| Formula | Space group | Method | Remark | Result |
|---|---|---|---|---|
| Cu2Y2Li2P3 | P-3m1 | DFT-r2SCAN | - | magnetic moment 0.00 μB/formula unit |
| Pd2InCu3Ag3Co3 | P3m1 | DFT-PBEsol | another spin order may be lower | total spin moment 4.83 μB/formula unit |
| NaYCl4 | P2/c | r²SCAN+rVV10 | - | magnetic moment 0.00 μB/formula unit |
| Ru2Br5Cl13 | P1 | r²SCAN+rVV10 | the magnetic order is undecided | magnetic moment 0.00 μB/formula unit |
| FeCr2O4 (iron(II) chromite) | Fd-3m | rVV10 | - | net moment per formula unit 1.00 μB |
| Pb4LiCs3 | R3m | DFT-r2SCAN | - | magnetic moment 0.00 μB per formula unit |
| K2Na3LiSb2 | R3m | DFT-r2SCAN | - | total spin moment 0.00 μB/formula unit |
| InBiTe | P2_1/m | DFT-HSE06 | - | net magnetic moment 0.00 μB/formula unit |
| NiMnGe | P4/nmm | DFT-r2SCAN | - | magnetic moment 3.2 μB per formula unit |
| NiTh2La | Pnma | r²SCAN+rVV10 | - | magnetic moment per formula unit 0.00 μB |
| Cu2Ni7 | I4/mmm | DFT-r2SCAN | the magnetic order is undecided | net magnetic moment 4.83 μB/formula unit |
| CrVTe3 | R-3 | DFT-HSE06 | another spin order may be lower | magnetic moment 5.07 μB/formula unit |
| GaPd2 | Pnma | DFT-r2SCAN | - | net moment 0.00 μB/formula unit |
| Al6InAg24GdF48 | P-1 | r²SCANh | the magnetic order is undecided | magnetic moment 7.00 μB/formula unit |
| Ga2AlPtEu | Imm2 | DFT-r2SCAN | another spin order may be lower | magnetic moment 6.88 μB/formula unit |
| Ni(IO3)2 | P21 | r²SCAN+U | - | net moment 0.00 μB per formula unit |
| GaMoB | P-3m1 | DFT-r2SCAN | - | total magnetic moment 0.00 μB/formula unit |
| Sn3CuZr5 | P6_3/mcm | DFT-r2SCAN | - | net magnetic moment per formula unit 0.00 μB |
| NiRu2CoSi4 | Pm | DFT-PBE | - | total spin moment 0.29 μB per formula unit |
| Fe3MnF12 | C2/c | r²SCAN+U | - | total spin moment per formula unit 0.00 μB |
| Ni2PdCo2 | R-3m | DFT-PBE | another spin order may be lower | magnetic moment per formula unit 5.04 μB |
| Co5SiP2 | P1 | r²SCAN+rVV10 | the magnetic order is undecided | total spin moment 0.44 μB/formula unit |
| Cr2Fe | Cmcm | LDA (VWN) | another spin order may be lower | net magnetic moment 1.57 μB/formula unit |
| Co12Y2P7 | P-6 | DFT-r2SCAN | - | magnetic moment 9.15 μB/formula unit |
| L12 Tl3U | - | PBEsol+U | - | total magnetic moment 0.00 μB/formula unit |
| NdPO4 | P21/c | DFT-r2SCAN | 4f moments left out | total magnetic moment 0.00 μB/formula unit |
| IrCo2Ga3 | P4/mmm | DFT-r2SCAN | other calculations of this phase find no net moment | net moment 1.24 μB/formula unit |
| FeAl (iron monoaluminide) | Imma | DFT-r2SCAN | other calculations of this phase find no net moment | net magnetic moment 2.19 μB/formula unit |
| GaMnAg2Se4 | C2 | TM | another spin order may be lower | net magnetic moment per formula unit 4.0 μB |
| ReTaO6 | P2_1/m | r²SCAN+rVV10 | - | magnetic moment per formula unit 0.00 μB |
| Ni2NpSi2 | I4/mmm | DFT-HSE06 | - | total magnetic moment 0.19 μB per formula unit |
| CoHf2SrP4 | R3m | r²SCAN+rVV10 | - | total magnetic moment 0.00 μB/formula unit |